DFT results

Within vdW-DF2, InSbO4 (F-43m) is found to have a calculated energy band gap of 0.36 eV.

non-crystalline Se-As (22 at.% As, balance Se) was studied in r²SCAN+rVV10 (remark: a learned potential made the glass), where its mass density equals 4.29 g/cm^3.

Within r²SCAN, CeNi9Si4 (I4/mcm) is found to have a Fermi-level density of states of 0.79 per eV per atom.

Within r²SCAN+rVV10, Ce(001) on O-ended PdCoO2(0001) (delafossite structure) (remark: this method failed its lab check) is found to have an interfacial work of separation of 5.34 J/m^2, a work of adhesion (capped at twice the metal surface energy) of 2.92 J/m^2 and a contact angle of 0 degrees.

Ga2Te3 (Imm2) (at 600 K) was studied in r²SCAN+rVV10, where its κph ∥ a equals 2.9 W/(m·K), its κph ∥ b equals 1.4 W/(m·K) and its lattice thermal conductivity κl in the c direction equals 1.2 W/(m·K).

CsTaB2O6 (Pmn2_1) was studied in r²SCAN, where its shear modulus G equals 30.0 GPa, its Young's modulus E equals 81.0 GPa, its negative ratio of transverse to axial strain equals 0.35, its ρ equals 4.90 g/cm^3, its bulk modulus (K) equals 89.1 GPa and its AU equals 8.4.

Within HSE06+D3(BJ), Sc3VO4Cl4 (Fmm2) is found to have a largest on-site spin moment of 1.655 Bohr magnetons.

MnGa(AsO4)2 (I-4) was studied in HSE (remark: the magnetic order is undecided), where its maximum local magnetic moment equals 3.23 Bohr magnetons, its magnetization equals 0.24 T and its lowest energy among non-FM spin configurations, referenced to FM equals 0.0 meV per magnetic atom.

PuNiIr (Imma) was studied in r²SCAN, where its electric field gradient (EFG) Vzz at nickel nuclei equals -2.40 ×10²¹ V/m², its (Vxx − Vyy)/Vzz at the Ni site equals 0.78, its Ni quadrupolar coupling magnitude equals 9.39 MHz and its highest nuclear quadrupole resonance frequency of nickel equals 5.15 MHz.

FeCo2Ga4 (Cmmm) was studied in r²SCAN, where its spin-spiral stabilization energy relative to the most stable collinear configuration equals 0.0 meV per magnetic atom, its turn angle per unit length of the magnetic spiral equals 0 ° per nm and its canting angle from collinear alignment of the spin spiral's closest spins that rotate relative to each other equals 0.00 degrees.

Within r²SCAN+rVV10, orthorhombic Bi2SiO5(110) deposited on tetragonal ZnGeP2(110), coincidence cell 3 is found to have an interfacial work of separation of 1.15 J/m^2, a d_min (film–substrate) of 1.86 Å and a potential step due to the interface dipole of -1.81 eV.

The point defect Al_P[0] in lacroixite (NaAlPO4F) (48-atom cell, from the pure elements) was studied in HSE, where its ΔEf equals 5.29 eV.